First-principles data

tetragonal magnesium germanium nitride [I-42d], Ge vacancy defect, in equilibrium with the phases into which the crystal would decompose / r²SCAN with HSE06 band edges / defect formation enthalpy with the Fermi energy at midgap: 7.56 eV
cubic CuRhCoGe [F-43m] / DFT (r2SCAN) / unscreened plasma frequency: 4.87 eV / rms band velocity at the Fermi level: 6.05 ×10⁵ m/s / λ × ρ_0: 13.1 ×10⁻¹⁶ Ω m²
hexagonal FeHfAs [P-62m] / MS1 (remark: not the ground state) / net magnetic moment μ: 0.48 Bohr magnetons per atom
InAsO3 [Pnma] / DFT (r2SCAN) / net magnetic moment μ: 0.00 Bohr magnetons per atom
rhombohedral InLaTe₂ [R-3m] / r²SCAN+rVV10 / computed SOC-corrected minimum direct gap: 1.32 eV
Zr2CSb [P63/mmc] / DFT (r2SCAN) / DOS(E_F): 0.50 per eV per atom
Ta₅Si₃/Si (111) / r²SCAN with HSE06 band edges / electron Schottky barrier: 0.411 eV / hole Schottky barrier: 0.708 eV
monoclinic lithium aluminum tetrafluoride [C2/c] / DFT (r2SCAN) / effective hole mass parallel to b: 3.7 m_e / hole effective mass along c: 4.7 m_e
trigonal ZnYRbCl₆ [P-31c] / r²SCAN+rVV10 shifted to the HSE06 gap / E_onset (direct absorption, α = 1/μm): 5.97 eV / computed absorption onset relative to the band gap: 0.02 eV / E_onset (direct absorption, α = 10/μm): 6.30 eV / linear absorption coefficient (direct transitions, 589 nm): 0.00 per μm / theoretical maximum power conversion efficiency of a 0.5 μm thick solar cell from direct absorption: 0.0 %
monoclinic ZnCu₂SiTe₂Se₂ [C2] / a search for surface states (r²SCAN) / computed part of the energy gap E_g taken up by surface states: 0.86 eV
hexagonal SnGaV₄N₂ [P-6m2] / DFT (r2SCAN) / mean-field critical temperature: 807 K / paramagnetic Curie–Weiss temperature: -636 K / spin-wave bandwidth: 452 meV
orthorhombic lead monosulfide [Cmcm] / hybrid DFT (HSE06) / computed band gap E_g: 1.61 eV; vs experiment: PbS (Fm-3m): band gap 0.42 eV (300 K)
wurtzite GaN [P63mc], Mg on Ga's site next to Zn on Ga's site / DFT (r2SCAN) / binding energy E_b (positive = bound) for Mg_Ga′ + Zn_Ga× ⇌ (Mg_Ga–Zn_Ga)′: 0.02 eV / binding energy E_b (positive = bound) for Mg_Ga′ + Zn_Ga′ ⇌ (Mg_Ga–Zn_Ga)′′: -0.49 eV
C2H5F6N2As [P21/c] / PBE0 / computed lowest direct bandgap: 8.393 eV
triclinic MoBa₂O₅ [P1] / DFT (r2SCAN) / average atomic basin volume of barium from Bader analysis: 26.2 Å3 / average atomic basin volume of molybdenum from Bader analysis: 10.7 Å3 / average atomic basin volume of oxygen from Bader analysis: 18.0 Å3
orthorhombic MnSrBaS₃ [Cmcm] / hybrid DFT (HSE06) / computed smallest valence-to-conduction band separation at the same k-point: 2.77 eV